Within HSE06, Sm at the Zn position in MgZnSeS (space group #160) (remark: 4f levels left out) is found to have a transition level above valence band (+1/0) of 2.98 eV and a transition level below conduction band (+1/0) of 0.04 eV.

H in an interstitial position in NaS2 (disodium tetrasulfide) (space group #122) was studied in r2SCAN with HSE06 band edges, where its transition level above valence band (+1/0) equals 1.07 eV, its transition level below conduction band (+1/0) equals 2.02 eV, its transition level above valence band (0/-1) equals 1.34 eV and its transition level below conduction band (0/-1) equals 1.75 eV.

Within HSE06, C on O's site in beta-B2O3 (space group Cmc21) (site 8b at 0.21 0.13 0.35) (remark: further charges may be stable) is found to have a transition level above valence band (+4/0) of 1.46 eV, a transition level below conduction band (+4/0) of 9.18 eV, a transition level above valence band (0/-1) of 3.67 eV, a transition level below conduction band (0/-1) of 6.97 eV, a transition level above valence band (-1/-2) of 6.79 eV and a transition level below conduction band (-1/-2) of 3.85 eV.

Within HSE06, P at the Si position in Cu2CdSiTe2Se2 (space group #42) is found to have a transition level above valence band (+1/0) of 0.78 eV, a transition level below conduction band (+1/0) of 0.40 eV, a transition level above valence band (0/-1) of 1.00 eV and a transition level below conduction band (0/-1) of 0.18 eV.

Within HSE06, Mg at the Cu position in CuHg2InS4 (space group #31) is found to have a transition level above valence band (+1/0) of 0.72 eV and a transition level below conduction band (+1/0) of 0.00 eV.

F at the S position in PdGeS3 (space group #12) (on the 4i (0.13, 0, 0.97) site) was studied in HSE06, where its transition level above valence band (+1/0) equals 1.49 eV, its transition level below conduction band (+1/0) equals 0.73 eV, its transition level above valence band (0/-1) equals 1.62 eV and its transition level below conduction band (0/-1) equals 0.61 eV.

O vacancy in reidite (ZrSiO4) (space group I41/a) was studied in DD-RSH-CAM, where its transition level above valence band (+2/0) equals 4.77 eV, its transition level below conduction band (+2/0) equals 2.54 eV, its transition level above valence band (0/-1) equals 6.13 eV, its transition level below conduction band (0/-1) equals 1.18 eV, its transition level above valence band (-1/-2) equals 7.29 eV and its transition level below conduction band (-1/-2) equals 0.02 eV.

Within r2SCAN, the complex formed by Si at the Hf position and La at the Hf position in HfZrO4 (hafnium zirconate) (space group #7) (ordered alloy structure) (remark: La_Hf–Si_Hf(-1) can rearrange into a lower defect) is found to have a transition level above valence band (0/-1) of 0.49 eV.

Cl at the O position in O-form phosphoric anhydride (Wyckoff site 16b, x = 0.08, y = 0.31, z = 0.02) was studied in HSE06, where its transition level above valence band (+1/-1) equals 4.66 eV and its transition level below conduction band (+1/-1) equals 2.96 eV.

As at the Dy position in C-type dysprosium sesquioxide (site 8a: 0 0 0) was studied in HSE06 (remark: 4f levels left out), where its transition level above valence band (+2/0) equals 2.42 eV, its transition level below conduction band (+2/0) equals 3.07 eV, its transition level above valence band (0/-2) equals 4.38 eV and its transition level below conduction band (0/-2) equals 1.10 eV.

Tm at the Ag position in β-silver vanadium trioxide (space group #8) (site 2a: 0.3 0 0.91) was studied in HSE06 (remark: further charges may be stable; 4f levels left out), where its transition level above valence band (+2/0) equals 1.83 eV and its transition level below conduction band (+2/0) equals 1.02 eV.

Al at the Zn position in Bi2ZnZrO6 (space group #146) was studied in HSE06, where its transition level above valence band (+1/-1) equals 3.40 eV and its transition level below conduction band (+1/-1) equals 0.86 eV.

Within PBE0, the complex formed by Na in an interstitial position and C at the Si position in α-quartz silicon(IV) oxide (remark: the host may rearrange around C_Si–Na_i(-1); C_Si–Na_i can rearrange into a lower defect) is found to have a transition level above valence band (0/-1) of 6.50 eV.

A S vacancy in WMoS4 (space group #38) (Wyckoff 4d, x = 0, y = 0.12, z = 0.33) was studied in DD-RSH-CAM, where its transition level above valence band (0/-1) equals 0.85 eV and its transition level below conduction band (0/-1) equals 0.72 eV.

Within r2SCAN with HSE06 band edges, F at the O position in MgZn7O8 (space group #156) (site 1a: 0 0 0.38) is found to have a transition level above valence band (+1/0) of 2.77 eV and a transition level below conduction band (+1/0) of 0.04 eV.

Within r2SCAN+rVV10 with HSE06 band edges, an In-on-Se antisite defect in In2TeSe4 (space group #87) is found to have a transition level above valence band (+3/+2) of 0.64 eV, a transition level below conduction band (+3/+2) of 1.41 eV, a transition level above valence band (+2/+1) of 0.72 eV and a transition level below conduction band (+2/+1) of 1.33 eV.

Within HSE06, H in an interstitial position in Sr6SeS5 (space group #12) is found to have a transition level above valence band (+1/-1) of 2.13 eV and a transition level below conduction band (+1/-1) of 1.23 eV.

A U-on-Tm antisite defect in Tm6UO12 (space group #148) was studied in r2SCAN with HSE06 band edges (remark: further charges may be stable; 4f levels left out), where its transition level above valence band (+3/+2) equals 1.64 eV, its transition level below conduction band (+3/+2) equals 2.08 eV, its transition level above valence band (+2/+1) equals 3.22 eV and its transition level below conduction band (+2/+1) equals 0.50 eV.

Within HSE06, Al on Si's site next to Mg on Si's site in beta-Si3N4 (space group P63/m) is found to have a transition level above valence band (0/-1) of 0.53 eV, a transition level below conduction band (0/-1) of 5.24 eV, a transition level above valence band (-1/-2) of 1.38 eV, a transition level below conduction band (-1/-2) of 4.40 eV, a transition level above valence band (-2/-3) of 2.56 eV and a transition level below conduction band (-2/-3) of 3.22 eV.

A Lu vacancy in fergusonite lutetium orthoniobate (space group #15) was studied in r2SCAN with HSE06 band edges (remark: further charges may be stable), where its transition level above valence band (+2/+1) equals 1.12 eV, its transition level below conduction band (+2/+1) equals 4.11 eV, its transition level above valence band (+1/0) equals 1.21 eV, its transition level below conduction band (+1/0) equals 4.02 eV, its transition level above valence band (0/-1) equals 1.30 eV and its transition level above valence band (-1/-3) equals 1.33 eV.

Within r2SCAN with HSE06 band edges, an O vacancy in orthorhombic strontium tin oxide (space group #62) (Wyckoff position 4c at (0.49, 0.25, 0.57)) (remark: further charges may be stable) is found to have a transition level above valence band (+2/+1) of 2.51 eV, a transition level below conduction band (+2/+1) of 1.02 eV, a transition level above valence band (+1/0) of 2.71 eV and a transition level below conduction band (+1/0) of 0.82 eV.

Tm at the Cu position in chalcopyrite copper thiogallate (space group #122) was studied in HSE06 (remark: further charges may be stable; 4f levels left out), where its transition level above valence band (+2/0) equals 1.57 eV and its transition level below conduction band (+2/0) equals 0.58 eV.

Within HSE06, Er on Cd's site in Cd2SnGeP4 (space group I-4) (site 2c at 0 0.5 0.25) (remark: 4f levels left out) is found to have a transition level above valence band (+1/0) of 1.40 eV and a transition level below conduction band (+1/0) of 0.00 eV.

Within HSE06, H in an interstitial position in Li3SmSb2 (space group #164) (remark: 4f levels left out) is found to have a transition level above valence band (0/-1) of 0.00 eV and a transition level below conduction band (0/-1) of 0.07 eV.